First-principles data

Within BLYP, tetragonal Cs2SrF4 [I4/mmm, #139] (-0.5% equibiaxial strain in (001)) is found to have an E(ε) − E(0) of 0.243 meV per atom and a half-trace of the in-plane stress tensor (compression negative) of -0.288 GPa.
Within DFT-r2SCAN, CaFe3Ge2 [P63/mmc] is found to have a Ge quadrupolar coupling constant C_Q (absolute value) of 11.6 MHz and a position of the highest-frequency peak in the germanium NQR spectrum of 1.93 MHz.